[DFT (PBEsol)] Fe2CoPd [I4/mmm], on the lattice of Fe2CoNi: mean nearest-neighbor separation = 2.466 Å, average distance from the Pd site to its 12 nearest neighbors = 2.479 Å
[DFT (PBEsol)] MgPd3P, thin (010)-oriented layer, approximately 8 Å thick, indexed in the ordered unit cell, with Hg on the outermost Mg sites: mean nearest-neighbor separation = 2.361 Å, vertical distance between the top and bottom atoms = 6.109 Å, distance from a substituted site to the nearest host atom in the film = 2.756 Å
[DFT (PBEsol)] BiAlO3, thin (100)-oriented layer, approximately 8 Å thick, indexed in the ordered unit cell, with La on the outermost Bi sites: mean nearest-neighbor separation = 1.974 Å, vertical distance between the top and bottom atoms = 7.348 Å, distance from a substituted site to the nearest host atom in the film = 2.347 Å
[DFT (r2SCAN)] InBiO2 [R-3m], (10-10) face, 8.7 Å thick film: mean nearest-neighbor separation = 2.166 Å, geometric slab thickness excluding atomic radii = 8.457 Å, shortest interatomic distance = 2.091 Å
[DFT (r2SCAN)] orthorhombic nickel diselenide, (100) face, 12.1 Å thick film: mean nearest-neighbor separation = 2.365 Å, geometric slab thickness excluding atomic radii = 11.60 Å, shortest interatomic distance = 2.256 Å
[DFT (r2SCAN)] WPd3Cu2 [P4/mmm], ε_biax = +2% in the (001) plane, all other strains zero: mean nearest-neighbor separation = 2.669 Å, shortest Pd–neighbor distance in the first coordination shell = 2.624 Å, largest Pd–ligand distance in the first coordination shell = 2.830 Å
[DFT (r2SCAN)] CuAsSe [Pnma], in the CuAsTe lattice: mean nearest-neighbor separation = 2.470 Å, average distance from the Se site to its 4 nearest neighbors = 2.515 Å
[DFT (r2SCAN)] ordered K0.5Na0.5ZnAs [P-3m1], in the KNaZn2P2 lattice: mean nearest-neighbor separation = 2.641 Å, average distance from the As site to its 3 nearest neighbors = 2.329 Å
[hybrid DFT (HSE06)] anticotunnite dilithium sulfide, (010) face, 9.4 Å thick film: mean nearest-neighbor separation = 2.352 Å, geometric slab thickness excluding atomic radii = 8.011 Å, shortest interatomic distance = 2.304 Å
[DFT (r2SCAN)] delafossite PdCoO2 [R-3m], +2.4% shear strain between [11-20] and [0001]: mean nearest-neighbor separation = 1.917 Å, shortest Co–neighbor distance in the first coordination shell = 1.890 Å, largest Co–ligand distance in the first coordination shell = 1.896 Å
[DFT (r2SCAN)] CaPtGa [P-6m2], (11-20) surface, 8.6 Å film: mean nearest-neighbor separation = 2.621 Å, geometric slab thickness excluding atomic radii = 6.767 Å, shortest interatomic distance = 2.422 Å
[hybrid DFT (HSE06)] strontium dioxide [Cmcm], (100) face, 10.3 Å thick film: mean nearest-neighbor separation = 1.803 Å, geometric slab thickness excluding atomic radii = 8.966 Å, shortest interatomic distance = 1.473 Å